At the r2SCAN meta-GGA level, Mg₂PtGa₂ (C2/m, No. 12) shows a mean net atomic charge of Mg from Bader analysis of 1.58 e, a mean net atomic charge of Pt from Bader analysis of -2.14 e and a mean net atomic charge of Ga from Bader analysis of -0.51 e. According to r2SCAN+rVV10, CsNb₃SBr₇ (P2₁/c, No. 14) has a mean net atomic charge of Cs from Bader analysis of 0.85 e, a mean net atomic charge of Nb from Bader analysis of 1.45 e, a mean net atomic charge of S from Bader analysis of -1.09 e and a mean net atomic charge of Br from Bader analysis of -0.59 e. At the r2SCAN meta-GGA level, La₇GdO₁₂ (I2₁2₁2₁, No. 24) shows a mean net atomic charge of La from Bader analysis of 2.10 e, a mean net atomic charge of Gd from Bader analysis of 2.12 e and a mean net atomic charge of O from Bader analysis of -1.40 e. At the r2SCAN meta-GGA level, Bi₃CuO₆ (P2/m, No. 10) shows a mean net atomic charge of Bi from Bader analysis of 1.95 e, a mean net atomic charge of Cu from Bader analysis of 1.23 e and a mean net atomic charge of O from Bader analysis of -1.18 e. According to r2SCAN+rVV10, CsYPtTe₃ (P2₁/m, No. 11) has a mean net atomic charge of Cs from Bader analysis of 0.77 e, a mean net atomic charge of Y from Bader analysis of 1.82 e, a mean net atomic charge of Pt from Bader analysis of -0.68 e and a mean net atomic charge of Te from Bader analysis of -0.64 e. At the r2SCAN meta-GGA level, NbV₂W₃Mo₆ (Cmmm, No. 65) shows a mean net atomic charge of Nb from Bader analysis of 0.37 e, a mean net atomic charge of V from Bader analysis of 0.54 e, a mean net atomic charge of W from Bader analysis of -0.10 e and a mean net atomic charge of Mo from Bader analysis of -0.19 e. According to r2SCAN meta-GGA, Sr2Rh4Ge3Sb (P-4m2) has a mean net atomic charge of Sr from Bader analysis of 1.40 e, a mean net atomic charge of Rh from Bader analysis of -0.76 e, a mean net atomic charge of Ge from Bader analysis of 0.02 e and a mean net atomic charge of Sb from Bader analysis of 0.19 e. According to r2SCAN meta-GGA, Ba₃B₆O₁₁(OH)₂ (Pc, No. 7) has a mean net atomic charge of Ba from Bader analysis of 1.67 e, a mean net atomic charge of H from Bader analysis of 0.61 e, a mean net atomic charge of B from Bader analysis of 2.43 e and a mean net atomic charge of O from Bader analysis of -1.60 e. According to r2SCAN+rVV10, RhTeAt (C2/m) has a mean net atomic charge of Rh from Bader analysis of -0.10 e, a mean net atomic charge of Te from Bader analysis of 0.19 e and a mean net atomic charge of At from Bader analysis of -0.09 e. At the r2SCAN meta-GGA level, Ca₂Pt₃ZnGa₄ (P4̄m2, No. 115) shows a mean net atomic charge of Ca from Bader analysis of 1.45 e, a mean net atomic charge of Pt from Bader analysis of -1.44 e, a mean net atomic charge of Zn from Bader analysis of 0.06 e and a mean net atomic charge of Ga from Bader analysis of 0.34 e. According to r2SCAN+rVV10, TlNpSe2F (P21/m) has a mean net atomic charge of Tl from Bader analysis of 0.68 e, a mean net atomic charge of Np from Bader analysis of 2.07 e, a mean net atomic charge of Se from Bader analysis of -1.01 e and a mean net atomic charge of F from Bader analysis of -0.73 e. According to r2SCAN meta-GGA, Mg₂Rh₃In (P4/mmm, No. 123) has a mean net atomic charge of Mg from Bader analysis of 1.59 e, a mean net atomic charge of Rh from Bader analysis of -1.27 e and a mean net atomic charge of In from Bader analysis of 0.64 e. At the r2SCAN+rVV10 level, C₆H₈I₄N₄Pb (C2/c, No. 15) shows a mean net atomic charge of Pb from Bader analysis of 1.02 e, a mean net atomic charge of C from Bader analysis of 0.67 e, a mean net atomic charge of N from Bader analysis of -1.32 e, a mean net atomic charge of H from Bader analysis of 0.34 e and a mean net atomic charge of I from Bader analysis of -0.62 e. At the r2SCAN meta-GGA level, LaMn₂C₃ (Cmcm, No. 63) shows a mean net atomic charge of La from Bader analysis of 1.70 e, a mean net atomic charge of Mn from Bader analysis of 0.82 e and a mean net atomic charge of C from Bader analysis of -1.12 e. According to r2SCAN meta-GGA, Y₂Pd₂Cu (C2/m, No. 12) has a mean net atomic charge of Y from Bader analysis of 1.67 e, a mean net atomic charge of Pd from Bader analysis of -1.36 e and a mean net atomic charge of Cu from Bader analysis of -0.62 e. At the r2SCAN meta-GGA level, La₂CoGa (P2₁/m, No. 11) shows a mean net atomic charge of La from Bader analysis of 1.07 e, a mean net atomic charge of Co from Bader analysis of -1.11 e and a mean net atomic charge of Ga from Bader analysis of -1.02 e.